DFT results

Experimentally, unstrained O4SnW (β (cubic), P213) has a band gap of 2.7 eV (direct, approximate). With DFT-LDA, we obtain for orthorhombic O4SnW (+0.75% biaxial strain in the (100) plane) (remark: doubtful: the cell may not be fully relaxed) a calculated smallest direct gap of 1.593 eV.
Calculations on a sheet of Mo2S2SeTe with r2SCAN meta-GGA (remark: doubtful) yield an ionization energy of 5.88 eV.
Calculations on Cl4F2OsTl2 in C2/m, #12 with r²SCAN+rVV10 yield a separation of the two highest valence bands in the VBM spin channel of 0.45 eV.
Calculations on Au2La in P6/mmm, #191 with r2SCAN meta-GGA yield a D(E_F) of 0.72 per eV per atom.
Calculations on a Se vacancy defect in Y2Se3 (yttrium(III) selenide) in Fddd, #70 (site 16e at 0.37 0.12 0.12) with DD-RSH-CAM (remark: further charges may be stable) yield a double donor level (+2/+1) above E_v of 1.81 eV and a double donor level (+2/+1) below E_c of 0.62 eV.
Calculations on B replacing O in anti-CdI2-type dititanium oxide (1 in 9) with r2SCAN meta-GGA yield a substitution energy E_sub of 4.77 eV.
With r2SCAN meta-GGA, we obtain for AlBaPdZn in R3m, #160 a CIELAB lightness L* of 81, a CIELAB a* of -5, a b* value of 15 and a C* (CIELAB color) of 16.
With a dielectric-dependent hybrid with spin–orbit coupling, we obtain for the interface of KTaO3 with Pb0.5Sr0.5SnO3, coherently strained to (001)-oriented KTaO3 (remark: this method failed a lab check: barrier for electrons) a conduction band lineup (second layer measured from the first layer) of 0.337 eV.
Calculations on a random alloy of Y0.5Gd0.5TaO4 in C2/c, #15 with r2SCAN meta-GGA yield an average volume per atom of 12.4 A^3/atom.
With r²SCAN+rVV10, we obtain for Br4Cs2Pt in P4/mmm, #123 an E_f of -1.31 eV atom⁻¹.
Calculations on AgLuSb2 in P4/nmm, #129 with r2SCAN meta-GGA yield a net magnetization of 0.00 μB/atom.
Calculations on Cr8Ta3V in P3m1, #156 with r2SCAN meta-GGA yield an EFG tensor eigenvalue V_zz for V of 0.17 ×10²¹ V/m², an asymmetry parameter of the electric field gradient at V of 0.00, an abs(C_Q) for V of 0.218 MHz and a V NQR frequency ν_NQR (highest line) of 0.047 MHz.